First-principles data

FrCeCuS₃ (#63)
functional: r2SCAN+rVV10
electric field gradient (EFG) V_zz at francium nuclei: 17.4 ×10²¹ V/m²
asymmetry parameter η of the Fr EFG tensor: 0.86
electric field gradient (EFG) V_zz at cerium nuclei: 6.57 ×10²¹ V/m²
asymmetry parameter η of the Ce EFG tensor: 0.48
electric field gradient (EFG) V_zz at copper nuclei: 0.50 ×10²¹ V/m²
asymmetry parameter η of the Cu EFG tensor: 0.90